Simulation summary

We ran r²SCAN on NbPa3Li12Se16 (C2) and found that its cell volume V is 1384 Å³ and its number of atoms in the cell is 64.